Simulation summary

* CoCu14Al [Amm2]: r2SCAN D(EF) 0.32 per eV per atom
* Pt12Zn3Ge [P4/mmm]: r2SCAN D(EF) 0.82 per eV per atom
* Ag2HgSnTeSe3 [Cm]: r²SCAN+rVV10 D(EF) 0.005 per eV per atom
* V3GaAl [C2/m]: r2SCAN D(EF) 0.59 per eV per atom
* LaAu2Zn6 [P4/mmm]: r2SCAN D(EF) 0.31 per eV per atom
* ScZrMnCo3 [R3m]: r2SCAN D(EF) 0.68 per eV per atom
* BaMgSnSb2 [Cmc21]: r²SCAN+rVV10 D(EF) 0.083 per eV per atom
* Th2S3 [Pnma]: r2SCAN D(EF) 0.43 per eV per atom
* Sr3Pt3Ga2 [Pnma]: r2SCAN D(EF) 0.27 per eV per atom
* Dy11In6Si4 [I4/mmm]: r2SCAN D(EF) 0.45 per eV per atom
* YRuB [P-6m2]: r2SCAN D(EF) 0.40 per eV per atom
* MnPt5Cu2 [I4/mmm]: r2SCAN D(EF) 0.59 per eV per atom
* CaCuGe [P63/mmc]: r2SCAN D(EF) 0.49 per eV per atom
* Y3Ga2Al [Pnma]: r2SCAN D(EF) 0.55 per eV per atom
* Mg6GaO8 [Fm-3m]: r2SCAN D(EF) 0.27 per eV per atom
* CePd2Sn4 [Cmcm]: r2SCAN D(EF) 0.42 per eV per atom
* Sr5Pd2Bi5 [C2/m]: r²SCAN+rVV10 D(EF) 0.25 per eV per atom
* MgPd3Ag2 [Cmmm]: r2SCAN D(EF) 0.20 per eV per atom
* Ca2NiIn3 [Pmm2]: r2SCAN D(EF) 0.51 per eV per atom
* Sr21In8Pb7 [Fm-3m]: r2SCAN D(EF) 0.67 per eV per atom
* Zr6Co5Cu [Immm]: r2SCAN D(EF) 0.55 per eV per atom
* La2FeC4 [Ibam]: r2SCAN D(EF) 0.39 per eV per atom
* Ni3CuBe2 [P4/mmm]: r2SCAN D(EF) 0.32 per eV per atom
* Ti3NbIn2 [Cmmm]: r2SCAN D(EF) 0.56 per eV per atom
* CaCr2Al20 [Fd-3m]: r2SCAN D(EF) 0.34 per eV per atom
* Sc4SnGeN [Cmcm]: r2SCAN D(EF) 0.71 per eV per atom
* SrZnGa2Si [Imm2]: r2SCAN D(EF) 0.20 per eV per atom
* Sc4AlN2S [P-6m2]: r2SCAN D(EF) 0.41 per eV per atom
* Sr2Zn4InAl3 [P-4m2]: r2SCAN D(EF) 0.37 per eV per atom
* Sr2Ag5Zn2 [P4/mmm]: r2SCAN D(EF) 0.37 per eV per atom
* In3Se [R-3m]: r²SCAN+rVV10 D(EF) 0.35 per eV per atom
* NaSn5 [P-421m]: r2SCAN D(EF) 0.16 per eV per atom